Simulation summary

Calculations on Ta3Si (space group I-4) with DFT-r2SCAN yield a magnetic moment of 0.00 μB/formula unit.
With DFT-r2SCAN, we obtain for FePtAl₂ (space group P4/mmm) a net moment per formula unit of 2.03 μB.
With DFT-r2SCAN, we obtain for Pb₂Lu₂O₅ (space group P4̄m2) a net magnetic moment of 0.00 μB per formula unit.
With DFT-PBEsol, we obtain for RuCo3Si4 (space group R3) a magnetic moment of 0.00 μB per formula unit.
Calculations on B2 ZnMn (space group Pm-3m) with r2SCAN+SOC (remark: other calculations of this phase find no net moment) yield a total spin moment per formula unit of 3.75 μB.
Calculations on LuCoC2 (space group Amm2) with B3LYP yield a magnetic moment per formula unit of 0.00 μB.
Calculations on Y₂TlPb₃ (space group Cmmm) with DFT-r2SCAN yield a net magnetic moment of 0.00 μB per formula unit.
Calculations on Ta₃Fe₃Ni₃AlGa₂ (space group Imm2) with optB86b-vdW (remark: another spin order may be lower) yield a total magnetic moment of 4.05 μB/formula unit.
Calculations on BaSeS (space group P4/mmm) with r2SCAN+rVV10 yield a magnetic moment of 0.00 μB per formula unit.
With HSE03, we obtain for Ag₂CdMnCl₆ (space group R3) (remark: another spin order may be lower) a net moment of 5.0 μB/formula unit.
With r2SCAN+U, we obtain for MnAm₂SbO₇ (space group Imma) a total spin moment of 16.00 μB per formula unit.
With DFT-r2SCAN, we obtain for MoFeP (space group Pnma) (remark: the magnetic order is undecided) a total magnetic moment of 0.00 μB per formula unit.
Calculations on GeNi₂O₄ (space group Fd3̄m) with DFT-PBEsol (remark: other calculations of this phase find no net moment) yield a magnetic moment per formula unit of 4.00 μB.
Calculations on Ba2CrOsO6 (space group P63mc) with DFT-r2SCAN yield a magnetic moment of 0.00 μB/formula unit.
Calculations on CoNi₂Ru (space group Cmmm) with DFT-PBE (remark: another spin order may be lower) yield a total magnetic moment of 3.25 μB/formula unit.
With DFT-PBEsol, we obtain for Mg2Sc2MoWO8 (space group C2/m) (remark: not the ground state) a magnetic moment of 0.00 μB per formula unit.
With DFT-r2SCAN, we obtain for ScFeAl (space group Amm2) a magnetic moment of 1.69 μB/formula unit.
Calculations on La₄Ni₃Sn₈ (space group Pmm2) with r2SCAN+rVV10 yield a magnetic moment per formula unit of 0.00 μB.
With r2SCAN+rVV10, we obtain for Ba₂AgAlSi₂ (space group P4̄m2) a magnetic moment of 0.00 μB per formula unit.
With DFT-r2SCAN, we obtain for PtIrO4 (space group Cmmm) (remark: the magnetic order is undecided) a total moment μ_tot of 0.00 μB per formula unit.
With DFT-PBEsol, we obtain for Heusler VCo₂Sn a total moment μ_tot of 2.94 μB per formula unit.
With DFT-r2SCAN, we obtain for Ni₃GeSi₅ (space group P4/nmm) a magnetic moment of 0.00 μB/formula unit.
With DFT-r2SCAN, we obtain for Y₃AlO₆ (space group Cmc2₁) a total spin moment of 0.00 μB per formula unit.
With DFT-r2SCAN, we obtain for SrAl2Si2 (space group I4/mmm) a magnetic moment per formula unit of 0.00 μB.